DFT results

YbBr2 [Pbca]
functional: r2SCAN+rVV10
electron effective mass for density of states calculations: 0.29 m_0
N$_c$ at 300 K: 3.9e+18 cm⁻³
splitting between the lowest and second-lowest conduction bands: 0.47 eV
energy separation between the two highest valence bands: 0.00 eV

Sr$_2$ScTaS$_6$ [P2$_1$/c]
functional: DFT (r2SCAN)
electron effective mass for density of states calculations: 1.8 m_0
N$_c$ at 300 K: 6.3e+19 cm⁻³
splitting between the lowest and second-lowest conduction bands: 0.00 eV
effective mass (holes): 0.68 m_0
hole DOS effective mass: 0.87 m_0
300 K effective density of valence-band states N$_V$: 2e+19 cm⁻³

C13H13NOSe [P-1]
functional: r2SCAN+rVV10
electron effective mass for density of states calculations: 14 m_0
N$_c$ at 300 K: 1.3e+21 cm⁻³
splitting between the lowest and second-lowest conduction bands: 0.13 eV
effective mass (holes): 7.0 m_0
hole DOS effective mass: 7.7 m_0
300 K effective density of valence-band states N$_V$: 5.4e+20 cm⁻³

K$_2$AgMgBr$_5$ [Cmc2$_1$]
functional: r2SCAN+rVV10
electron effective mass for density of states calculations: 0.39 m_0
N$_c$ at 300 K: 6.1e+18 cm⁻³
splitting between the lowest and second-lowest conduction bands: 0.64 eV
effective mass (holes): 5.0 m_0
hole DOS effective mass: 6.5 m_0
300 K effective density of valence-band states N$_V$: 4.2e+20 cm⁻³

SbSe$_6$IF$_6$ [P2/c]
functional: r2SCAN+rVV10
electron effective mass for density of states calculations: 2.8 m_0
N$_c$ at 300 K: 1.2e+20 cm⁻³
splitting between the lowest and second-lowest conduction bands: 0.28 eV
effective mass (holes): 3.8 m_0
hole DOS effective mass: 5.8 m_0
300 K effective density of valence-band states N$_V$: 3.5e+20 cm⁻³

MnBr2Cl2 [C2/c]
functional: r2SCAN+U+rVV10
electron effective mass for density of states calculations: 6.2 m_0
N$_c$ at 300 K: 3.9e+20 cm⁻³
E(next same-spin CB) − E(lowest CB): 0.29 eV
effective mass (holes): 0.12 m_0
hole DOS effective mass: 1.8 m_0
300 K effective density of valence-band states N$_V$: 6.1e+19 cm⁻³

Cs$_8$AmO$_6$ [R-3]
functional: r2SCAN+rVV10
electron effective mass for density of states calculations: 0.62 m_0
N$_c$ at 300 K: 1.2e+19 cm⁻³
E(next same-spin CB) − E(lowest CB): 0.32 eV
effective mass (holes): 11 m_0
hole DOS effective mass: 7.1 m_0
300 K effective density of valence-band states N$_V$: 4.7e+20 cm⁻³

C7H5BF2O3 [P21/c]
functional: r2SCAN+rVV10
electron effective mass for density of states calculations: 8.8 m_0
N$_c$ at 300 K: 6.5e+20 cm⁻³
splitting between the lowest and second-lowest conduction bands: 0.00 eV
effective mass (holes): 3.4 m_0
hole DOS effective mass: 3.9 m_0
300 K effective density of valence-band states N$_V$: 2e+20 cm⁻³

Na2CO3·10H2O [Cc]
functional: r2SCAN+rVV10
electron effective mass for density of states calculations: 0.57 m_0
N$_c$ at 300 K: 1.1e+19 cm⁻³
splitting between the lowest and second-lowest conduction bands: 1.02 eV
hole DOS effective mass: 22 m_0
300 K effective density of valence-band states N$_V$: 2.6e+21 cm⁻³
energy separation between the two highest valence bands: 0.00 eV

Ta2Ir2SnGe [Pm]
functional: DFT (r2SCAN)
electron effective mass for density of states calculations: 0.49 m_0
N$_c$ at 300 K: 8.7e+18 cm⁻³
splitting between the lowest and second-lowest conduction bands: 0.01 eV
effective mass (holes): 0.82 m_0
hole DOS effective mass: 1.4 m_0
300 K effective density of valence-band states N$_V$: 4.3e+19 cm⁻³

Li$_2$La$_2$Ti$_3$O$_{10}$ [I4/mmm]
functional: DFT (r2SCAN)
electron effective mass for density of states calculations: 1.3 m_0
N$_c$ at 300 K: 3.6e+19 cm⁻³
splitting between the lowest and second-lowest conduction bands: 0.26 eV
effective mass (holes): 2.8 m_0
hole DOS effective mass: 6.2 m_0
300 K effective density of valence-band states N$_V$: 3.9e+20 cm⁻³

NaCuHfS$_3$ [P2$_1$/m]
functional: DFT (r2SCAN)
electron effective mass for density of states calculations: 1.2 m_0
N$_c$ at 300 K: 3.1e+19 cm⁻³
splitting between the lowest and second-lowest conduction bands: 0.36 eV
effective mass (holes): 1.1 m_0
hole DOS effective mass: 2.5 m_0
300 K effective density of valence-band states N$_V$: 1e+20 cm⁻³

Y$_2$Zr$_2$O$_5$S$_2$ [I4/mmm]
functional: DFT (r2SCAN)
electron effective mass for density of states calculations: 1.5 m_0
N$_c$ at 300 K: 4.4e+19 cm⁻³
splitting between the lowest and second-lowest conduction bands: 0.01 eV
effective mass (holes): 0.83 m_0
hole DOS effective mass: 2.5 m_0
300 K effective density of valence-band states N$_V$: 9.9e+19 cm⁻³

Rb3RhF6 [C2/m]
functional: DFT (r2SCAN)
electron effective mass for density of states calculations: 11 m_0
N$_c$ at 300 K: 9.3e+20 cm⁻³
splitting between the lowest and second-lowest conduction bands: 0.00 eV
hole DOS effective mass: 41 m_0
300 K effective density of valence-band states N$_V$: 6.7e+21 cm⁻³
energy separation between the two highest valence bands: 0.00 eV

InSnVBr$_6$ [P312]
functional: r2SCAN+U+rVV10
electron effective mass for density of states calculations: 4.1 m_0
N$_c$ at 300 K: 2.1e+20 cm⁻³
E(next same-spin CB) − E(lowest CB): 2.22 eV
effective mass (holes): 1.1 m_0
hole DOS effective mass: 1.0 m_0
300 K effective density of valence-band states N$_V$: 2.6e+19 cm⁻³

Rb$_2$UTaO$_6$ [Fm-3m]
functional: r2SCAN+U
electron effective mass for density of states calculations: 8.6 m_0
N$_c$ at 300 K: 6.4e+20 cm⁻³
E(next same-spin CB) − E(lowest CB): 0.00 eV
hole DOS effective mass: 37 m_0
300 K effective density of valence-band states N$_V$: 5.7e+21 cm⁻³
valence-band separation E$_{v1}$ − E$_{v2}$ within the VBM spin channel: 0.72 eV